Q: What does Stillinger-Weber (force field) give for ordered Cd₀.₂Hg₀.₈Te (I4̄, no. 82)?
A: The mean atomic volume is 34 Å³ per atom.

Task: estimate the r2SCAN+U result for a (0 1 0) slab of BaCo₃O₆ (C2/m, no. 12) (top layer CoO₂, then BaCoO₂).
Answer: occupied surface-state level above the bulk VBM 0.37 eV, surface LUMO depth below the bulk conduction band minimum 0.27 eV and azimuthally averaged tensile surface stress -1.1 N/m

Task: estimate the DFT-r2SCAN result for Li₅ScCl₈ (Cmmm, no. 65).
Answer: closest Li–Cl contact distance 2.48 angstrom and closest Sc–Cl contact distance 2.48 angstrom

Task: estimate the DFT-r2SCAN result for Ga₂₇As₂₆N (F4̄3m, no. 216).
Answer: formation energy relative to the convex hull 34 meV/atom, cohesive energy of the solid 3.32 eV per atom and ρ_calc 5.32 g/cm3

Task: estimate the DFT-r2SCAN result for PdPt₁₂Sn₃ (P4/mmm, no. 123).
Answer: DOS at EF 0.92 per eV per atom

Task: estimate the DFT-r2SCAN result for Np2Pd2In (P4/mbm).
Answer: largest on-site spin moment (sphere-integrated) 3.67 μ_B and stabilization energy of the best altermagnetic state over the best competing magnetic state -175 meV per magnetic atom

Q: What does DFT-r2SCAN give for the (310) surface of Mo3Pt2N (P4132)?
A: The surface energy γ is 2.7 J/m².

Task: estimate the DFT-r2SCAN result for Hf₂Ti₄C₃S₃ (C2/c, no. 15).
Answer: closest Ti–C contact distance 2.16 angstrom, closest Hf–C contact distance 2.23 angstrom and closest Ti–S contact distance 2.56 angstrom

Q: What does DFT-r2SCAN give for Sr2YbIrO6 (P21/c)?
A: The Fermi-level DOS projected onto Sr 4d orbitals (per eV per Sr atom) is 0.028, the Fermi-level DOS projected onto Yb 5d orbitals (per eV per Yb atom) is 0.074, the Fermi-level DOS projected onto Yb 4f orbitals (per eV per Yb atom) is 0.65, the Fermi-level DOS projected onto Ir 5d orbitals (per eV per Ir atom) is 0.99 and the Fermi-level DOS projected onto O 2p orbitals (per eV per O atom) is 0.11.

Q: What does r2SCAN+U give for BiMn₃(BO₃)₄ (C2, no. 5) (temperature: 300 K)?
A: The phonon frequency below which 50% of the heat is carried for a grain size of 100 nm is 100 cm⁻¹ and the phonon frequency below which 90% of the heat is carried for a grain size of 100 nm is 347 cm⁻¹.

Task: estimate the PET-MAD-S 1.6 (machine-learned potential) result for ordered Ga₀.₅Al₀.₅P (P2/m, no. 10).
Answer: mean atomic volume 21 Å³ per atom

Task: estimate the DFT-r2SCAN result for Sr₂NCl (R3̄m, no. 166).
Answer: average electron effective mass 0.55 m_0

Task: estimate the r2SCAN+rVV10 result for C20H16Br2 (P-1) (-1.6% biaxial strain in the (001) plane).
Answer: computed band gap 3.2 eV

Q: What does DFT-PBEsol give for CdSiP₂ chalcopyrite?
A: The enthalpy of formation is -0.2 eV per atom.
In the lab, it shows a formation enthalpy of -108.8 kJ/mol.

Q: What does DFT-r2SCAN give for CrCmS₃ (Pnma, no. 62)?
A: The formation energy relative to the convex hull is 0.0 meV/atom, the cohesive energy of the solid is 4.89 eV per atom, the ρ_calc is 7.01 g/cm3, the M_tot is 0.00 μB per formula unit and the SOC-corrected formation energy is -1.645 eV per atom.

Q: What does DFT-r2SCAN give for Pb substituting for In in Hf6FeIn2 (P-62m) (1 in 6) (remark: doubtful)?
A: The substitutional energy is 0.0 eV.